At the r2SCAN level, LaPdSiH (space group P4/nmm, no. 129) shows a total magnetic moment per formula unit of 0.00 μB. At the LAK level, YbFeIn5 (space group P4/mmm, no. 123) (remark: not the ground state; 4f moments left out) shows a total magnetic moment per formula unit of 2.70 μB. At the BEEF-vdW level, MnSnSe4 (space group P-1) (remark: another spin order may be lower) shows a net magnetic moment of 2.84 μB/formula unit. According to HSE06, ZrTi4Co (space group P4/mmm) has a total magnetic moment of 0.45 μB per formula unit. At the r2SCAN level, Zr6Co16Al7 (space group Fm-3m, no. 225) shows a total magnetic moment of 0.47 μB per formula unit. At the r2SCAN+rVV10 level, K2PaNpTe4 (space group P2/m, no. 10) shows a total magnetic moment of 6.0 μB/formula unit. According to r2SCAN, Mn6Se4TeS (space group Cm, no. 8) (remark: another spin order may be lower) has a magnetic moment of 30.0 μB/formula unit. At the r2SCAN level, SrBeF4 (space group P2_1/c, no. 14) shows a net magnetic moment of 0.00 μB/formula unit. According to r2SCAN, La2CCl (space group R-3m, no. 166) has a total magnetic moment of 0.00 μB/formula unit. According to r2SCAN, SrAlGeF (space group P3m1, no. 156) has a M_tot of 0.00 μB per formula unit. According to r2SCAN, pyrite-type OsSe2 has a total magnetic moment per formula unit of 0.00 μB. According to r2SCAN, CeZr7O16 (space group P-42m, no. 111) has a magnetic moment of 0.00 μB per formula unit. According to HSE06, LiScO2 (space group I4_1/amd, no. 141) has a magnetic moment of 0.00 μB per formula unit. According to r2SCAN, Sc3CuAl3Si2 (space group P-62m, no. 189) has a net moment of 0.00 μB/formula unit. According to r2SCAN, NdCuS2 (space group P2_1/c, no. 14) (remark: 4f moments left out) has a total spin moment of 0.00 μB/formula unit. According to r2SCAN, Pt2CoGa (space group I4/mmm) has a magnetic moment per formula unit of 2.19 μB. According to r2SCAN, Rb2BaPt2(CN)8 (space group P4/mmm, no. 123) has a total spin moment of 0.00 μB per formula unit. According to PBE, Sr2CaRuO6 (space group P2_1/c, no. 14) has a magnetic moment per formula unit of 0.00 μB. At the optB88-vdW level, MnH2 (space group I4/mmm, no. 139) (remark: not the ground state) shows a total spin moment of 0.00 μB/formula unit. At the r2SCAN level, Gd3AcV4O16 (space group C222, no. 21) shows a magnetic moment per formula unit of 7.00 μB. According to r2SCAN, PbSc3Te6 (space group R-3, no. 148) has a M_tot of 0.00 μB per formula unit. At the rev-vdW-DF2 level, BiSeI (space group Pnma, no. 62) shows a magnetic moment of 0.00 μB per formula unit. According to HSE06+D3, CdAlCl4 (space group P-3, no. 147) has a M_tot of 0.00 μB per formula unit. At the SCAN level, MoZrTi2O8 (space group P422, no. 89) (remark: another spin order may be lower) shows a magnetic moment per formula unit of 2.00 μB. At the r2SCAN level, Mn7C (space group Cmcm, no. 63) shows a total magnetic moment per formula unit of 0.00 μB. According to AM05, MnAg3 (space group P4/mmm, no. 123) has a total magnetic moment of 0.00 μB per formula unit. At the r2SCAN+rVV10 level, Li3TeI (space group P21/m) shows a net moment of 0.00 μB/formula unit. At the HSE06 level, Mg6TiO8 (space group Fm-3m) shows a total magnetic moment of 0.00 μB/formula unit. According to HSE06, Ni7Sn (space group P-6m2, no. 187) has a net moment of 5.06 μB/formula unit. At the r2SCAN+D3(BJ)-ATM level, LaVTe4 (space group P2/m, no. 10) (remark: another spin order may be lower) shows a net moment per formula unit of 1.71 μB. At the r2SCAN level, Li3(CN2)(OCN) (space group P3m1, no. 156) shows a M_tot of 0.00 μB per formula unit. According to vdW-DF2, TiAl3-type TaPd3 has a net magnetic moment of 0.00 μB/formula unit.